Calculations on the Mg-Zr-In compound Mg₂ZrIn (P4/mmm) with r2SCAN meta-GGA yield a formation energy of -0.26 eV per atom.
Calculations on the Ca-Y-Ag compound CaY₃Ag₄ (P4/mmm) with r2SCAN meta-GGA yield a field gradient Vzz (Ca) of -0.86 ×10²¹ V/m², a field gradient's asymmetry (Ca) of 0.00, a quadrupole coupling size (Ca) of 0.851 MHz and a highest NQR line (Ca) of 0.182 MHz.
With r2SCAN meta-GGA, we obtain for the cesium thallium magnesium antimonide CsTlMg₂Sb₂ (P3̄m1) a lowest optical phonon at the zone centre (negative if imaginary) of 43.19 cm⁻¹.
Calculations on Na₃PO₄ (tribasic sodium phosphate) (Pmn2₁) with DD-r²SCANH yield an excess of the least direct gap over the band gap by DD-r2SCANH of 0.02 eV.
Calculations on the cesium tantalum tungsten oxide CsTaWO₆ (Imma) with r2SCAN meta-GGA yield an electron mass (along a) of 0.92 m_e, an electron mass (along c) of 3.9 m_e and an electron mass (along b) of 5.2 m_e.
With r2SCAN meta-GGA, we obtain for WMoSiGe₃ (Cm) a density of states within about 0.2 eV of the Fermi level of 0.137 states/eV per atom.
Calculations on GeSi₃O₈ (P3₂21) with r2SCAN meta-GGA yield a mean Bader charge (Ge) of 2.61 e, a mean Bader charge (Si) of 3.36 e and a mean Bader charge (O) of -1.59 e.
With HSE06 hybrid DFT, we obtain for the Co-Au-Ni compound CoAuNi (I4mm) (remark: doubtful: the cell isn't fully relaxed) a magnetic moment of 1.00 μB per atom.